Computed values

Compound  Symmetry  Theory  Unit cell volume [Å³]  Number of formula units Z
C4GeSi3  Pmm2  GFN1-xTB (tight binding)  97.22  1